DFT results

Eu3Cu2P3 (R-3m) / r2SCAN+U, with Eu²⁺ and U = 5 eV / r2SCAN+U energy of the lowest unoccupied 4f state: 9.3 eV / uppermost filled 4f level position calculated with r2SCAN + Hubbard U: -0.7 eV
tetragonal FeAg intermetallic (P4/mmm) / r²SCAN / net magnetization: 1.5 Bohr magnetons per atom
TiMn2Ni3Sb3 (Imm2) / r2SCAN+rVV10 / net magnetization: 1.0 Bohr magnetons per atom
orthorhombic yttrium aluminum silicide (Y2AlSi2) (Immm) / r²SCAN / ρ_calc: 4.26 g/cm3 / cohesive energy: 5.01 eV atom⁻¹ / density of states at the Fermi level: 0.465 per eV per atom
orthorhombic ordered TlI0.5Br0.5 (Cmcm) / HSE06 / theoretical minimum direct energy gap: 2.56 eV
monoclinic Cs7CdBC57 (Pm) / r²SCAN / net magnetization: 0.0 Bohr magnetons per atom
C15 SrIr2 / PBEsol / DOS near EF (about ±0.2 eV): 1.023 states/eV per atom / modulus of rigidity (Hill average): 58.38 GPa / polycrystalline Young's modulus (Hill): 156.8 GPa / C11: 232.1 GPa / C12: 134.2 GPa / C44: 65.66 GPa
cubic sodium tantalum telluride (Na3TaTe4) (I-43m) / r2SCAN+rVV10 / ρ_calc: 5.00 g/cm3 / cohesive energy: 3.46 eV atom⁻¹